r²SCAN run on Ta4C2SbAs [P-6m2] finished: interband ε_2 at 0.5 eV = 57, interband ε_2 at 0.75 eV = 34, interband ε_2 at 1 eV = 27, interband ε_2 at 1.25 eV = 28, interband ε_2 at 1.5 eV = 34, interband ε_2 at 2 eV = 26
r²SCAN run on La2IrPtZn4 [#38] finished: interband ε_2 at 3 eV = 16, interband ε_2 at 5 eV = 6.7
r²SCAN run on CaPd2As2 [P4/nmm] finished: interband ε_2 at 0.5 eV = 70, interband ε_2 at 0.75 eV = 55, interband ε_2 at 1 eV = 34, interband ε_2 at 1.25 eV = 30, interband ε_2 at 1.5 eV = 21, interband ε_2 at 2 eV = 8.8
r²SCAN run on Pd6Cu2Sn [#12] finished: interband ε_2 at 3 eV = 9.3, interband ε_2 at 5 eV = 5.5
r²SCAN run on BaRhAl11 [#12] finished: interband ε_2 at 0.5 eV = 116, interband ε_2 at 0.75 eV = 82, interband ε_2 at 1 eV = 68, interband ε_2 at 1.25 eV = 52, interband ε_2 at 1.5 eV = 42, interband ε_2 at 2 eV = 29
r²SCAN run on MgNiIn5 [#123] finished: interband ε_2 at 3 eV = 12, interband ε_2 at 5 eV = 2.5
r²SCAN run on AgCuSe2 [#12] finished: interband ε_2 at 0.5 eV = 0.77, interband ε_2 at 0.75 eV = 14, interband ε_2 at 1 eV = 45, interband ε_2 at 1.25 eV = 29, interband ε_2 at 1.5 eV = 18, interband ε_2 at 2 eV = 10
r²SCAN run on La2AgZn [#25] finished: interband ε_2 at 0.5 eV = 92, interband ε_2 at 0.75 eV = 50, interband ε_2 at 1 eV = 36, interband ε_2 at 1.25 eV = 27, interband ε_2 at 1.5 eV = 25, interband ε_2 at 2 eV = 18
r²SCAN run on ScMg3Zr3 [#176] finished: interband ε_2 at 3 eV = 15, interband ε_2 at 5 eV = 4.3
r²SCAN run on La5Cu2Au5 [#12] finished: interband ε_2 at 0.5 eV = 103, interband ε_2 at 0.75 eV = 58, interband ε_2 at 1 eV = 42, interband ε_2 at 1.25 eV = 30, interband ε_2 at 1.5 eV = 22, interband ε_2 at 2 eV = 12
r²SCAN run on Pd2PtAl [#140] finished: interband ε_2 at 3 eV = 13, interband ε_2 at 5 eV = 5.8
r²SCAN run on SnP [#123] finished: interband ε_2 at 0.5 eV = 5.6, interband ε_2 at 0.75 eV = 2.4, interband ε_2 at 1 eV = 3.1, interband ε_2 at 1.25 eV = 13, interband ε_2 at 1.5 eV = 41, interband ε_2 at 2 eV = 44
r²SCAN run on Mg4Ir2GaSi [#187] finished: interband ε_2 at 3 eV = 8.5, interband ε_2 at 5 eV = 8.3
r2SCAN+rVV10 run on Th5GeSb4 [#87] finished: interband ε_2 at 0.5 eV = 13, interband ε_2 at 0.75 eV = 5.1, interband ε_2 at 1 eV = 2.8, interband ε_2 at 1.25 eV = 2.8, interband ε_2 at 1.5 eV = 5.1, interband ε_2 at 2 eV = 6.5
r²SCAN run on SrMgSn6 [#38] finished: interband ε_2 at 3 eV = 13, interband ε_2 at 5 eV = 4.2
r²SCAN run on VCrC [#156] finished: interband ε_2 at 3 eV = 20, interband ε_2 at 5 eV = 8.6
r²SCAN run on Pt8ZnB2 [#12] finished: interband ε_2 at 0.5 eV = 112, interband ε_2 at 0.75 eV = 60, interband ε_2 at 1 eV = 44, interband ε_2 at 1.25 eV = 32, interband ε_2 at 1.5 eV = 27, interband ε_2 at 2 eV = 19
r²SCAN run on CeOs2B2 [#70] finished: interband ε_2 at 3 eV = 15, interband ε_2 at 5 eV = 9.1
r²SCAN run on Ba3LaSb2O9 [#164] finished: interband ε_2 at 3 eV = 0.51, interband ε_2 at 5 eV = 0.67
r²SCAN run on BaAgZn2 [#59] finished: interband ε_2 at 3 eV = 7.1, interband ε_2 at 5 eV = 3.7
r2SCAN+rVV10 run on Nb3InBi5 [#191] finished: interband ε_2 at 3 eV = 18, interband ε_2 at 5 eV = 8.4
r²SCAN run on YAgZn10 [#47] finished: interband ε_2 at 0.5 eV = 75, interband ε_2 at 0.75 eV = 43, interband ε_2 at 1 eV = 32, interband ε_2 at 1.25 eV = 30, interband ε_2 at 1.5 eV = 25, interband ε_2 at 2 eV = 28
r²SCAN run on Au2Sn [#62] finished: interband ε_2 at 0.5 eV = 113, interband ε_2 at 0.75 eV = 71, interband ε_2 at 1 eV = 57, interband ε_2 at 1.25 eV = 49, interband ε_2 at 1.5 eV = 38, interband ε_2 at 2 eV = 23
r²SCAN run on SrMgPd2Zn2 [#164] finished: interband ε_2 at 0.5 eV = 58, interband ε_2 at 0.75 eV = 25, interband ε_2 at 1 eV = 30, interband ε_2 at 1.25 eV = 12, interband ε_2 at 1.5 eV = 9.7, interband ε_2 at 2 eV = 15